Simulation summary

| crystal | space group | system | functional | static dielectric constant |
|---|---|---|---|---|
| K2TlTaSe4 | No. 121 | cell parameters taken from Rb2TlTaSe4 | r2SCAN | 13.3 |